First-principles data

Formula  Space group  System  Method  Electronic heat capacity coefficient γ [mJ/(mol K²)]
PdPt2Al  P4/mmm  -  PBEsol+DMFT  7.988
NbRuPtCu  Pmmm  -  PBEsol+DMFT  2.296
WV$_{4}$C$_{4}$P  R$\bar{3}$m, rhombohedral  -  PBEsol+DMFT  21.44
CuAl$_{2}$Mo  Pmmm, orthorhombic  -  PBEsol+DMFT  5.728
Al$_{2}$Cu$_{4}$NbTi  P4/mmm, tetragonal  (2+2) SL  PBEsol+DMFT  18.056
Y6NiGe2  P-62m  -  PBEsol+DMFT  27.729
AlNiCoRu  I$\bar{4}$m2, tetragonal  -  PBEsol+DMFT  29.072
Mo5Al2C3  R-3m  on the lattice of Cr5Al2C3  PBEsol+DMFT  13.59